DFT results

PBEsol predicts that GeSn3O8 (C2/m) has a min. optical phonon freq. at Γ (imag. as negative) of 115.0 1/cm, a linear CTE α_avg (300 K) of 4.456 ppm/K, a Grüneisen coefficient at a temperature of 300 K of 0.952, an isobaric heat capacity C_p at room temperature of 223.3 J/(mol K) and a S(298.15 K) of 209.2 J/(mol K).
r²SCAN gives Sr2PtAg2 (Cmcm) an energy above the convex hull of 47 meV atom⁻¹, a crystal binding energy relative to isolated atoms of 3.49 eV/atom, a N(E_F) of 0.39 per eV per atom, an unrenormalized Sommerfeld coefficient γ_0 of 4.55 mJ/(mol K²), a mass per unit volume of 7.29 g/cm3 and a spin-orbit-corrected formation energy per atom of -0.463 eV/atom.
r2SCAN+rVV10 predicts that La7PS5 (Cmcm) has an energy above the convex hull of 64 meV atom⁻¹, a crystal binding energy relative to isolated atoms of 5.87 eV/atom, a N(E_F) of 0.48 per eV per atom, an unrenormalized Sommerfeld coefficient γ_0 of 14.7 mJ/(mol K²) and a mass per unit volume of 5.68 g/cm3.
r²SCAN predicts that La5Ga2Ge (I4/mcm) has an energy above the convex hull of 19 meV atom⁻¹, a crystal binding energy relative to isolated atoms of 4.29 eV/atom, a N(E_F) of 0.72 per eV per atom, an unrenormalized Sommerfeld coefficient γ_0 of 13.52 mJ/(mol K²) and a mass per unit volume of 6.39 g/cm3.